DFT results

Ba3 Mo1 O9 Ta2 (space group #164), 300 K
functional: r2SCAN+U
remark: metallic, and in good metals electrons carry most of the heat; the lattice part leaves out scattering by electrons, so may be too high
lattice thermal conductivity (a): 8.4 W/(m K)
lattice thermal conductivity (b): 8.4 W/(m K)
lattice thermal conductivity (c): 8.5 W/(m K)